Calculated properties

1. UMoO6 (P21/m): r²SCAN+rVV10 volume of the conventional unit cell (Z = 2) 204.3 Å³
2. Ge<sub>2</sub>ZrHfO<sub>6</sub> (No. 38): DFT (PBE) volume of the conventional unit cell 287.3 Å³, number of formula units Z 2
3. Rb<sub>2</sub>SeF<sub>4</sub>Br<sub>2</sub> (No. 139): DFT (r2SCAN) volume of the conventional unit cell 467.4 Å³, number of formula units Z 2, volume per atom 25.97 Å³
4. AgCu (R-3m): DFT (r2SCAN) volume of the conventional unit cell (hexagonal axes) 87.48 Å³, number of formula units Z 3
5. Ag2PdCl4 (P4/mmm): r²SCAN+rVV10 volume of the conventional unit cell 153.4 Å³, number of atoms in the cell 7
6. MgB<sub>12</sub>H<sub>9</sub> (No. 5): r²SCANh volume of the conventional unit cell (Z = 4) 1040 Å³
7. vacancy-ordered double perovskite rubidium hexachlorotellurate(IV) (No. 225): rev-vdW-DF2 volume of the conventional unit cell 1058 Å³, number of formula units Z 4
8. Zr<sub>2</sub>Nb<sub>7</sub>Cd<sub>9</sub> (No. 123): DFT (r2SCAN) volume of the conventional unit cell 367.7 Å³, number of formula units Z 1